Co2Pt7 (P-31m) / r2SCAN / unit-cell volume 131.3 Å³ / number of atoms in the cell 9
cubic ZnIn2S4 / r2SCAN+rVV10 / unit cell volume 1191 Å³ / number of formula units Z 8